Simulation summary

r2SCAN+rVV10 and r2SCAN run on 2H-WS2 finished: effective LO phonon energy ħω_LO = 47 meV
r²SCAN run on CuNd3GeS7 [P63] finished: effective LO phonon energy ħω_LO = 30 meV
r²SCAN run on wurtzite-stannite MgCu2SiS4 finished: effective LO phonon energy ħω_LO = 47 meV
r²SCAN run on Bi2Pd4Hf3Sb2 [I-42m] finished: effective LO phonon energy ħω_LO = 22 meV